With r²SCAN, we obtain for BiSnTaO$_6$ in P$\bar{3}$1c, no. 163 a number of electrons in occupied 6s states per Bi atom of 1.8, a DOS-weighted average of E − E$_{VBM}$ over occupied Bi 6s states of -8.52 eV, a number of electrons in occupied 6p states per Bi atom of 1.2, a DOS-weighted average of E − E$_{VBM}$ over occupied Bi 6p states of -4.32 eV, a number of electrons in occupied 5s states per Sn atom of 0.6 and a DOS-weighted average of E − E$_{VBM}$ over occupied Sn 5s states of -6.99 eV.

With r²SCAN, we obtain for HfNiIrZn in I-4m2 a calculated E$_{gap}$ of 0.00 eV.

With r2SCAN+rVV10, we obtain for a film of CuAu(101) on osmium diboride (210) (ruthenium diboride structure) an ideal work of separation of 2.66 J m⁻², a metal–substrate work of adhesion W$_a$ (not exceeding 2σ_metal) of 2.66 J m⁻², a contact angle of 27 deg and an interfacial distance of 1.31 Å.

With r²SCAN, we obtain for Sr$_4$Nb$_3$O$_{10}$(PO$_4$) in P1, no. 1 a conduction-band density-of-states effective mass of 5.1 m_0, a conduction-band effective DOS at 300 K of 2.9e+20 cm⁻³, an E$_{CB2}$ − E$_{CB1}$ of 0.33 eV, an effective hole mass of 2.6 m_0, a m*$_{DOS}$,h of 6.5 m_0 and an effective density of states in the valence band at 300 K of 4.1e+20 cm⁻³.

Calculations on Ge$_5$Te$_{14}$S$_{81}$ glass with r2SCAN+rVV10 (remark: a learned potential made the glass; this method failed its lab check; its conductivities tend to be low) yield a κ$_{AF}$ at 100 K of 0.140 W/(m K), a κ$_{AF}$ at 150 K of 0.149 W/(m K), a κ$_{AF}$ at 200 K of 0.153 W/(m K), a κ$_{AF}$ at 250 K of 0.155 W/(m K), a κ$_{AF}$ at 400 K of 0.158 W/(m K) and a κ$_{AF}$ at 500 K of 0.158 W/(m K).

Calculations on ZrFeRhGa in F-43m with LAK yield a density of states N(E) averaged over approximately E$_F$ ± 0.4 eV of 0.155 states/eV per atom.

With band alignment in G0W0 (on r2SCAN's bands), we obtain for the Lu$_2$O$_2$S (01$\bar{1}$1) surface in P$\bar{3}$m1, no. 164 a surface ionisation potential of the most stable crystal face from one-shot GW of 6.83 eV and a surface electron affinity χ at the G_0W_0 level of 2.04 eV.

With r²SCAN, we obtain for CrB4 in Immm an EFG tensor eigenvalue V$_{zz}$ for Cr of 7.27 ×10²¹ V/m², an EFG asymmetry parameter η at the Cr site of 0.77, a size of the Cr NMR quadrupolar coupling C$_Q$ of 26.4 MHz, a highest-frequency Cr NQR line of 14.4 MHz, an EFG tensor eigenvalue V$_{zz}$ for B of -0.96 ×10²¹ V/m² and an EFG asymmetry parameter η at the B site of 0.42.